| compound | symmetry | system | functional | theoretical band gap [eV] |
|---|---|---|---|---|
| BiCo2O6 | P-31m | - | HSE06 | 0.71 |
| tetragonal FeCo2PtN | P4/mmm, tetragonal | +2% biaxial strain in the (001) plane | HSE12 | 0.00 |
| monoclinic BeCdHgSe3 | Cm, monoclinic | - | HSE06 | 1.51 |
| tetragonal Ta2MoLi | P4/mmm, tetragonal | on the lattice of Ta2MoZn | HSEsol | 0.00 |